compound & space group & method & result \\
\hline
PtSc5 & C2/m & r2SCAN meta-GGA & mean field temperature 323 K; Curie Weiss temperature 323 K; magnon bandwidth 276 meV \\
Cl3InK2 & Pmmn & r2SCAN+rVV10 & mean electron mass 1.40 m_e \\